Calculated properties

PBEsol+DMFT gives Co<sub>2</sub>NiAl<sub>3</sub> [P4/mmm] an electronic specific-heat coefficient γ of 12.468 mJ/(mol K²).
PBEsol+DMFT predicts that Sc<sub>2</sub>Cr<sub>2</sub>CSi<sub>2</sub> [C2/m] has an electronic specific-heat coefficient γ of 8.162 mJ/(mol K²).
r2SCAN+rVV10 gives CaSnSe2F [P4/nmm] a ΔE<sub>hull</sub> of 37 meV atom⁻¹, an E<sub>coh</sub> per atom of 4.34 eV per atom, a density of states at the Fermi level of 0.12 per eV per atom, a bare Sommerfeld coefficient of 1.40 mJ/(mol K²), a calculated density of 5.02 g/cc and a heat of formation with spin-orbit effects included of -1.943 eV per atom.
PET-MAD, harmonic, at constant volume, on a structure that the potential relaxed and DFT didn't predicts that YAl<sub>3</sub>S<sub>6</sub> [C2/c] has a harmonic vibrational heat capacity at T = 298 K using a machine-learning force field (MLFF) of 215 J/(mol K).
r2SCAN+rVV10 predicts that KGdGeS4 [P21] has an isochoric molar heat capacity at 50 K of 51.8 J/(mol K), an isochoric molar heat capacity at 100 K of 102.2 J/(mol K), an isochoric molar heat capacity at 200 K of 144.9 J/(mol K), an isochoric molar heat capacity at 298 K of 158.9 J/(mol K), an isochoric molar heat capacity at 600 K of 170.1 J/(mol K) and an isochoric molar heat capacity at 1000 K of 172.9 J/(mol K).
r2SCAN+rVV10 predicts that amorphous Si51K28B16Li5 oxide (remark: a learned potential made the glass; the cells have voids) has a vibrational entropy at 300 K of 2.16 k_B per atom and an energy of zero-point motion of 95.1 meV atom⁻¹.
r2SCAN+rVV10 predicts that La<sub>4</sub>BiSb<sub>3</sub> [I4/mmm] has a ΔE<sub>hull</sub> of 1 meV atom⁻¹, an E<sub>coh</sub> per atom of 4.95 eV per atom, a density of states at the Fermi level of 0.07 per eV per atom, a bare Sommerfeld coefficient of 1.36 mJ/(mol K²), a calculated density of 6.66 g/cc and a heat of formation with spin-orbit effects included of -1.468 eV per atom.
PBEsol+DMFT gives Hf<sub>4</sub>CrN<sub>4</sub> [I4/m] (lattice fixed to that of Hf<sub>4</sub>TiN<sub>4</sub>) an electronic specific-heat coefficient γ of 18.198 mJ/(mol K²).
PBEsol+DMFT gives BaCuSeO6 [P312] (on the lattice of BaCuTeO6) an electronic specific-heat coefficient γ of 10.188 mJ/(mol K²).
r²SCAN gives Sr3AgSbO6 [R-3c] an isochoric molar heat capacity at 50 K of 55 J/(mol K), an isochoric molar heat capacity at 100 K of 122 J/(mol K), an isochoric molar heat capacity at 200 K of 197 J/(mol K), an isochoric molar heat capacity at 298 K of 230 J/(mol K), an isochoric molar heat capacity at 600 K of 262 J/(mol K) and an isochoric molar heat capacity at 1000 K of 270 J/(mol K).
r²SCAN predicts that Ca<sub>2</sub>Rh<sub>3</sub>Bi [R-3m] has a ΔE<sub>hull</sub> of 61 meV atom⁻¹, an E<sub>coh</sub> per atom of 4.29 eV per atom, a density of states at the Fermi level of 0.51 per eV per atom, a bare Sommerfeld coefficient of 7.26 mJ/(mol K²), a calculated density of 8.36 g/cc and a heat of formation with spin-orbit effects included of -0.470 eV per atom.
r²SCAN predicts that Mg<sub>2</sub>Ru<sub>2</sub>Ga [P4/mbm] has a ΔE<sub>hull</sub> of 68 meV atom⁻¹, an E<sub>coh</sub> per atom of 3.93 eV per atom, a density of states at the Fermi level of 0.56 per eV per atom, a bare Sommerfeld coefficient of 6.60 mJ/(mol K²) and a calculated density of 6.33 g/cc.
PBEsol+DMFT predicts that FeZn<sub>6</sub>Ga<sub>6</sub> [C2/m] has an electronic specific-heat coefficient γ of 19.93 mJ/(mol K²).
r2SCAN+rVV10, harmonic predicts that Li2SrSiTe4 [I-42m] has a r2SCAN ratio of the top to the bottom of the first phonon gap (1 if gapless) of 1.12, a zero-point energy E<sub>ZP</sub> from r2SCAN phonons of 30.7 meV atom⁻¹ and a lattice vibrational entropy (r2SCAN, T = 298 K) of 307.2 J/(mol K).
GGA-PBEsol gives AgInTe<sub>2</sub> (silver indium telluride) [P-4m2] a wavenumber of the lowest-lying optical phonon at the Brillouin zone centre (negative if imaginary) of 31.75 1/cm, an orientation-averaged linear thermal expansion coefficient α<sub>L</sub>(300 K) of 5.118 ppm/K, a Gruneisen gamma at 300 K of 0.561, a Cp (300 K) of 97.56 J/(mol K) and an entropy at 298.15 K of 189.40 J/(mol K). As measured, AgInTe2 (I-42d) has a linear thermal expansion coefficient of 5.5 10⁻⁶/K.
PBEsol+DMFT gives Hf<sub>2</sub>ZrPd<sub>4</sub>Ge<sub>2</sub>Si<sub>2</sub> [Immm] an electronic specific-heat coefficient γ of 4.82 mJ/(mol K²).
r2SCAN+rVV10 gives CaMg<sub>2</sub>SbAs [P3m1] an isochoric molar heat capacity at 50 K of 34.0 J/(mol K), an isochoric molar heat capacity at 100 K of 76.5 J/(mol K), an isochoric molar heat capacity at 200 K of 108.0 J/(mol K), an isochoric molar heat capacity at 298 K of 116.5 J/(mol K), an isochoric molar heat capacity at 600 K of 122.5 J/(mol K) and an isochoric molar heat capacity at 1000 K of 124.0 J/(mol K).
r²SCAN gives Al<sub>2</sub>GeO<sub>4</sub>(OH)<sub>2</sub> [C2/c] an isochoric molar heat capacity at 50 K of 9 J/(mol K), an isochoric molar heat capacity at 100 K of 42 J/(mol K), an isochoric molar heat capacity at 200 K of 116 J/(mol K), an isochoric molar heat capacity at 298 K of 165 J/(mol K), an isochoric molar heat capacity at 600 K of 226 J/(mol K) and an isochoric molar heat capacity at 1000 K of 248 J/(mol K).
PBEsol+DMFT gives RhCuAl3 [I4mm] an electronic specific-heat coefficient γ of 4.880 mJ/(mol K²).
r²SCAN predicts that Ca<sub>3</sub>MgS<sub>4</sub> [P4/mmm] has an isochoric molar heat capacity at 50 K of 37.6 J/(mol K), an isochoric molar heat capacity at 100 K of 107.2 J/(mol K), an isochoric molar heat capacity at 200 K of 166.4 J/(mol K), an isochoric molar heat capacity at 298 K of 183.2 J/(mol K), an isochoric molar heat capacity at 600 K of 195.2 J/(mol K) and an isochoric molar heat capacity at 1000 K of 198.4 J/(mol K).
PBEsol+DMFT gives Sr2Ru4GaGeAs2 [Amm2] an electronic specific-heat coefficient γ of 12.86 mJ/(mol K²).
PBEsol+DMFT predicts that Zr2NiSi [Pmmn] has an electronic specific-heat coefficient γ of 10.556 mJ/(mol K²).
PBEsol+DMFT predicts that the CaLaCo<sub>4</sub>As<sub>4</sub>(101) surface [P4/mmm] (3.7 Å thick film) has an electronic specific-heat coefficient γ of 91.43 mJ/(mol K²).
r²SCAN gives Y<sub>3</sub>Ga<sub>7</sub>Al<sub>2</sub> [Cmmm] a ΔE<sub>hull</sub> of 61 meV atom⁻¹, an E<sub>coh</sub> per atom of 3.81 eV per atom, a density of states at the Fermi level of 0.29 per eV per atom, a bare Sommerfeld coefficient of 8.0 mJ/(mol K²) and a calculated density of 5.71 g/cc.